DFT results

* AlTe (aluminum monotelluride) in R3m: rev-vdW-DF2 (remark: without LO-TO splitting) highest zone-center phonon 426 cm⁻¹
* ZrO2 in Pca21: r²SCAN largest Pockels coefficient 9.30 pm/V, largest n3r 102 pm/V, largest n3r over the permittivity along the field 3.68 pm/V
* MnCu4Ga in Cmmm: r²SCAN electrons per atom (filled shells, Mn 3d) 5.6, band centre from the Fermi level (filled shells, Mn 3d) -3.03 eV, electrons per atom (filled shells, Cu 3d) 9.7, band centre from the Fermi level (filled shells, Cu 3d) -3.32 eV, electrons per atom (filled shells, Ga 4s) 1.4, band centre from the Fermi level (filled shells, Ga 4s) -7.25 eV
* AcRbSSe in R3m: r2SCAN with spin–orbit coupling valence spin splitting 0.00 meV, conduction spin splitting 0.00 meV
* Bi2K2Rb2Zn in R-3m: r2SCAN+rVV10 shifted to the HSE06 gap calculated onset above band gap 0.60 eV, onset of direct absorption at 10 per μm 2.25 eV, direct absorption at 589 nm 7.2 per μm, efficiency of an ideal solar cell 0.5 μm thick by direct absorption 18.1 %
* NbPd6V in P4/mmm: r²SCAN electrons per atom (filled shells, Nb 4d) 3.9, band centre from the Fermi level (filled shells, Nb 4d) -3.43 eV, electrons per atom (filled shells, V 3d) 3.6, band centre from the Fermi level (filled shells, V 3d) -1.73 eV, electrons per atom (filled shells, Pd 4d) 9.3, band centre from the Fermi level (filled shells, Pd 4d) -3.43 eV
* Zn2Zr7N10 in C2/m: r²SCAN density 5.85 g/cm³, energy above competing phases 40 meV/atom, cohesive energy 6.30 eV/atom, states at Fermi level 0.08 per eV per atom
* Ir2SSeSn2 in Pc, +1.2% isotropic strain within the (010) plane: GGA-PBEsol energy relative to the unstrained cell 4.662 meV/atom, mean in-plane stress, positive in tension 3.166 GPa